First-principles data

Formula  Space group  Theory  Remark  Result
Co4ZnGa11  P2/m  DFT (PBE)  -  unit cell volume 253.8 Å³; number of atoms in the cell 16; volume per atom 15.86 Å³
ordered Ga0.5Al0.5N  P3m1  LAK  -  unit cell volume (4 atoms) 44.52 Å³
Pt2IrO6  P-3m1  DFT (r2SCAN)  -  volume of the unit cell (9 atoms) 108.5 Å³; volume per atom 12.05 Å³
KPb5LuO12  C2/m  r2SCAN+rVV10  -  volume of the unit cell (76 atoms) 1224 Å³
CsLuCdBr6  P312  mBEEF  -  unit cell volume 365.5 Å³; number of atoms in the cell 9
SrNi2P2  I4/mmm  DFT (LDA)  doubtful: it relaxed to a cell whose proportions differ from the given one's by over 8%  unit-cell volume 154.4 Å³; number of formula units Z 2
La3Pt2Cu4  C2/m  MACE-MPA-0 (machine-learned potential)  -  cell volume 387.8 Å³; number of formula units Z 2; volume per atom 21.54 Å³
YCuGa5  P4/mmm  r2SCAN+rVV10+SOC  -  unit cell volume (7 atoms) 123.4 Å³; volume per atom 17.62 Å³
AuCuF6  P21/c  DFT (PBEsol)  -  cell volume V (Z = 2) 227.5 Å³
Hf7AgB12Bi  P3m1  DFT (r2SCAN)  -  conventional cell volume (21 atoms) 246.8 Å³
Ta2MoB2  P4/mbm  DFT (r2SCAN)  -  unit cell volume 121.1 Å³; number of formula units Z 2
In2AlSb3  P3m1  DFT (LDA)  -  unit cell volume 190.1 Å³; number of formula units Z 1
Pt5Ni4Ag  P4/mmm  DFT (PBEsol)  -  unit cell volume 133.9 Å³; number of formula units Z 1
Sc6SiS4  Cmcm  DFT (r2SCAN)  -  cell volume (Z = 4) 820.6 Å³; volume per atom 18.65 Å³
Lu4C3  I-43d  DFT (r2SCAN)  -  cell volume (Z = 4) 438.2 Å³
LiMn2InTe4  I-42m  DFT (PBE)  -  unit cell volume 513.7 Å³; number of atoms in the cell 16
FePt2Ni  P4/mmm  EAM (force field)  -  unit cell volume (4 atoms) 50.90 Å³; volume per atom 12.73 Å³
KNaZr2O6  Cm  rev-vdW-DF2  -  unit cell volume (20 atoms) 282.0 Å³
bismuth trioxide  P1  DFT (r2SCAN)  -  volume of the conventional unit cell (65 atoms) 1098 Å³
RuCuAl4  I422  DFT (r2SCAN)  -  cell volume 181.6 Å³; number of formula units Z 2; volume per atom 15.13 Å³
C32H26N2O4  P-1  PBEsol+D3(BJ)  -  unit cell volume (64 atoms) 526.9 Å³
PbMgS2  P-6m2  rVV10  -  unit cell volume 238.9 Å³; number of atoms in the cell 8; volume per atom 29.87 Å³
HfMoTi2O8  Cmm2  SevenNet-0 (machine-learned potential)  -  volume of the unit cell 278.7 Å³; number of formula units Z 2
In3N2  R-3m  r2SCAN+D3(BJ)  -  volume of the conventional unit cell (hexagonal axes, 15 atoms) 226.2 Å³
V3W2  Fmmm  DFT (r2SCAN)  -  conventional cell volume (20 atoms) 284.1 Å³
Rb2KI3Br6  C2/m  DFT (r2SCAN)  -  unit cell volume 906.0 Å³; number of atoms in the cell 24
Ce2SnO6  P-3m1  SevenNet-l3i5 (machine-learned potential)  -  cell volume (Z = 1) 116.3 Å³
In2SnS  I-42d  DFT (r2SCAN)  -  conventional cell volume 497.0 Å³; number of formula units Z 4; volume per atom 31.06 Å³
Ca4TlSn3  P4/mmm  DFT (r2SCAN)  -  volume of the conventional unit cell 228.6 Å³; number of atoms in the cell 8; volume per atom 28.57 Å³
Sr2PdCuAs2  Amm2  PET-OMat-S (machine-learned potential)  -  unit cell volume (12 atoms) 283.4 Å³; volume per atom 23.61 Å³
ordered Cd0.5Zn0.5O  Pmc21  DFT (PBEsol)  -  unit-cell volume (8 atoms) 111.2 Å³
FeB-type titanium monosilicide  -  PET-OMat-S (machine-learned potential)  -  cell volume V 119.6 Å³; number of atoms in the cell 8